DFT results

MgCu2SiS4 (space group I-42m), +2.25% biaxial strain in the (001) plane
functional: r2SCAN+D3(BJ)
lowest optical phonon frequency at Γ (imaginary shown as negative): 87.89 1/cm
relative permittivity ε_r (electronic contribution, averaged over directions): 6.083
long-wavelength refractive index n_∞ averaged over polarisation directions: 2.466
extraordinary minus ordinary refractive index: 0.038

CdCN2 (space group R-3m), +1.5% uniaxial strain along [11-20], other dimensions held
functional: r²SCAN
lowest optical phonon frequency at Γ (imaginary shown as negative): 182.8 1/cm
relative permittivity ε_r (electronic contribution, averaged over directions): 4.133
long-wavelength refractive index n_∞ averaged over polarisation directions: 2.033

monoclinic As4Ca2SrTl2 (space group C2/m, no. 12), cell parameters taken from SrCa2In2As4
functional: PET-OMat-S (machine-learned potential)
lowest optical phonon frequency at Γ (imaginary shown as negative): 39.53 1/cm

Cs2SnClBr5 (space group I4mm), on the lattice of Cs2GeClBr5
functional: PET-OMAD-S+D3(BJ) (machine-learned potential)
lowest optical phonon frequency at Γ (imaginary shown as negative): 43.67 1/cm

orthorhombic CGe3Si6 (space group Imm2, no. 44)
functional: PET-OMAD-S (machine-learned potential)
lowest optical phonon frequency at Γ (imaginary shown as negative): 73.67 1/cm

CuAl2-type diiron boride, at 16 GPa
functional: r²SCAN
lowest optical phonon frequency at Γ (imaginary shown as negative): -57.59 1/cm

monoclinic CoNi4Pt (space group C2/m, no. 12)
functional: MACE-MPA-0 (machine-learned potential)
lowest optical phonon frequency at Γ (imaginary shown as negative): 124.2 1/cm

monoclinic cadmium orthosilicate (space group C2/m, no. 12)
functional: r²SCAN
lowest optical phonon frequency at Γ (imaginary shown as negative): 77.72 1/cm
relative permittivity ε_r (electronic contribution, averaged over directions): 4.577
long-wavelength refractive index n_∞ averaged over polarisation directions: 2.139

monoclinic B4NiW3 (space group Cm, no. 8), strained +5.4% in shear between [100] and [010]
functional: HSE06
lowest optical phonon frequency at Γ (imaginary shown as negative): 96.32 1/cm

monoclinic BePbSn2Te4 (space group P2/m, no. 10)
functional: PET-OMAD-S (machine-learned potential)
lowest optical phonon frequency at Γ (imaginary shown as negative): -164.4 1/cm

tetragonal N2NbZr (space group P4/mmm, no. 123), strained +1.12% in shear between [110] and [001]
functional: optB88-vdW
lowest optical phonon frequency at Γ (imaginary shown as negative): 151.1 1/cm

cubic AlLa2Mg (space group Fm-3m, no. 225), cell parameters taken from MgY2Al
functional: r²SCAN
lowest optical phonon frequency at Γ (imaginary shown as negative): 143.2 1/cm

tetragonal AlIr2Mg (space group P4/mmm, no. 123)
functional: HSE06
lowest optical phonon frequency at Γ (imaginary shown as negative): 121.0 1/cm

Sc2InGaO6 (space group P-3m1), -3% uniaxial strain along [0001], other dimensions held
functional: MACE-MPA-0 (machine-learned potential)
lowest optical phonon frequency at Γ (imaginary shown as negative): 53.28 1/cm

tetragonal indium bismuthide (space group P4/nmm, no. 129), under biaxial strain of +0.8% in the (001) plane
functional: rev-vdW-DF2
lowest optical phonon frequency at Γ (imaginary shown as negative): 40.74 1/cm

Nb2VMn3 (space group P4/mmm), +1% biaxial strain in the (110) plane
functional: MACE-MPA-0 (machine-learned potential)
lowest optical phonon frequency at Γ (imaginary shown as negative): 87.50 1/cm